Computed values

1. Fe$_{15}$Ni [Pm$\bar{3}$m]: PBEsol current-weighted electron mean free path at room temperature 7.0 nm, conductivity spin polarization (σ$_{maj}$ − σ$_{min}$)/(σ$_{maj}$ + σ$_{min}$) 42 %